Computed values

Crystal  Space group  System  Theory  Remark  Result
TiKPSe5  C2/m  -  r2SCAN+rVV10 with independent particles and HSE06's gap, where absorption reaches 1 per μm  by direct transitions alone, 0.14 eV above the indirect gap  photon energy at which the absorption coefficient reaches 1 μm⁻¹ 1.78 eV
TiBr2Cl4  P1  -  r2SCAN+rVV10 with independent particles and HSE06's gap, where absorption reaches 1 per μm  -  photon energy at which the absorption coefficient reaches 1 μm⁻¹ 2.29 eV
SnCs2O2  P2_12_12_1  -  r2SCAN+rVV10 with independent particles and HSE06's gap, where absorption reaches 1 per μm  -  photon energy at which the absorption coefficient reaches 1 μm⁻¹ 2.88 eV
Ga2CuSe3I  Cm  -  r2SCAN+rVV10 with independent particles and HSE06's gap, where absorption reaches 1 per μm  0.34 eV above the gap  photon energy at which the absorption coefficient reaches 1 μm⁻¹ 1.96 eV
SbIF2  Amm2  -  an independent-particle absorption spectrum (r2SCAN, shifted to HSE06's gap)  -  photon energy at which the absorption coefficient reaches 1 μm⁻¹ 1.19 eV; IPA optical dielectric constant 11.55; calculated blueshift of the optical absorption onset from the electronic band gap 0.01 eV
double perovskite MoZnBa2O6  -  -  r2SCAN with independent particles and HSE06's gap, where absorption reaches 1 per μm  by direct transitions alone, 0.24 eV above the indirect gap  photon energy at which the absorption coefficient reaches 1 μm⁻¹ 3.87 eV
Ac3ScO6  R3  -  an independent-particle absorption spectrum (r2SCAN, shifted to HSE06's gap)  by direct transitions alone, 0.46 eV above the indirect gap  photon energy at which the absorption coefficient reaches 1 μm⁻¹ 5.26 eV
AgGaTe2  I-42d  gap: HSE06, wavelength: 589, thickness: 500  r2SCAN+rVV10 with independent particles and HSE06's gap, where absorption reaches 1 per μm  -  photon energy at which the absorption coefficient reaches 1 μm⁻¹ 1.40 eV
Sr3(BO3)2 (strontium orthoborate)  R-3c  -  r2SCAN+rVV10 with independent particles and HSE06's gap, where absorption reaches 1 per μm  0.67 eV above the gap  photon energy at which the absorption coefficient reaches 1 μm⁻¹ 7.08 eV
CsRbS  Pnma  gap: HSE06, wavelength: 589, thickness: 500  r2SCAN+rVV10 with independent particles and HSE06's gap, where absorption reaches 1 per μm  -  photon energy at which the absorption coefficient reaches 1 μm⁻¹ 3.62 eV
ZnK4P2  R-3m  -  r2SCAN+rVV10 with independent particles and HSE06's gap, where absorption reaches 1 per μm  by direct transitions alone, 0.79 eV above the indirect gap  photon energy at which the absorption coefficient reaches 1 μm⁻¹ 2.47 eV
NbOBr2  Cm  gap: HSE06, wavelength: 589, thickness: 500  r2SCAN with independent particles and HSE06's gap, where absorption reaches 1 per μm  by direct transitions alone, 0.76 eV above the indirect gap  photon energy at which the absorption coefficient reaches 1 μm⁻¹ 2.59 eV
Tc4O11F6  P-1  gap: G0W0, wavelength: 589, thickness: 500  r2SCAN+rVV10 with independent particles and G0W0's gap, where absorption reaches 1 per μm  by direct transitions alone, 0.04 eV above the indirect gap  photon energy at which the absorption coefficient reaches 1 μm⁻¹ 3.74 eV
Sn2Sb2Te5  R-3m  -  r2SCAN+rVV10 with independent particles and r2SCAN+rVV10's gap, where absorption reaches 1 per μm  by direct transitions alone, 0.11 eV above the indirect gap  photon energy at which the absorption coefficient reaches 1 μm⁻¹ 0.50 eV
B2AsP  I-42d  gap: HSE06, wavelength: 589, thickness: 500  r2SCAN+rVV10 with independent particles and HSE06's gap, where absorption reaches 1 per μm  by direct transitions alone, 2.00 eV above the indirect gap  photon energy at which the absorption coefficient reaches 1 μm⁻¹ 3.86 eV
CdSiSe2S  P4_2/mnm  -  r2SCAN with independent particles and HSE06's gap, where absorption reaches 1 per μm  by direct transitions alone, 0.34 eV above the indirect gap  photon energy at which the absorption coefficient reaches 1 μm⁻¹ 3.52 eV
SnTa2O6  C2/c  gap: G0W0, wavelength: 589, thickness: 500  r2SCAN+rVV10 with independent particles and G0W0's gap, where absorption reaches 1 per μm  by direct transitions alone, 0.10 eV above the indirect gap  photon energy at which the absorption coefficient reaches 1 μm⁻¹ 3.81 eV
Ni3TeO6 (nickel orthotellurate)  R-3  gap: HSE06, wavelength: 589, thickness: 500  r2SCAN+U with independent particles and HSE06's gap, where absorption reaches 1 per μm  by direct transitions alone, 0.74 eV above the indirect gap  photon energy at which the absorption coefficient reaches 1 μm⁻¹ 4.32 eV
KCa4Ta3S12  I-42d  -  r2SCAN with independent particles and HSE06's gap, where absorption reaches 1 per μm  by direct transitions alone, 0.05 eV above the indirect gap  photon energy at which the absorption coefficient reaches 1 μm⁻¹ 3.37 eV
Sn2SbSF5  Pm  -  r2SCAN with independent particles and HSE06's gap, where absorption reaches 1 per μm  -  photon energy at which the absorption coefficient reaches 1 μm⁻¹ 2.84 eV
YLuS3  Cmcm  -  r2SCAN with independent particles and HSE06's gap, where absorption reaches 1 per μm  by direct transitions alone, 1.10 eV above the indirect gap  photon energy at which the absorption coefficient reaches 1 μm⁻¹ 2.67 eV
SbPSe3  Cc  -  r2SCAN+rVV10 with independent particles and HSE06's gap, where absorption reaches 1 per μm  by direct transitions alone, 0.53 eV above the indirect gap  photon energy at which the absorption coefficient reaches 1 μm⁻¹ 1.73 eV
Cu2Lu3Li7As6  P31m  gap: HSE06, wavelength: 1064, thickness: 500  r2SCAN with independent particles and HSE06's gap, where absorption reaches 1 per μm  by direct transitions alone, 1.19 eV above the indirect gap  photon energy at which the absorption coefficient reaches 1 μm⁻¹ 1.70 eV
InCsTe2  I4/mcm  gap: HSE06, wavelength: 589, thickness: 500  r2SCAN+rVV10 with independent particles and HSE06's gap, where absorption reaches 1 per μm  by direct transitions alone, 0.80 eV above the indirect gap  photon energy at which the absorption coefficient reaches 1 μm⁻¹ 2.73 eV